According to r²SCAN, TiSiC2 in P3m1 has an E_f of -0.26 eV per atom. At the HSE level, ordered Cs0.8K0.2F in R-3m shows a computed direct gap E_g^dir of 7.55 eV, a ρ of 4.24 g/cm^3 and an energy relative to competing phases of 15 meV/atom.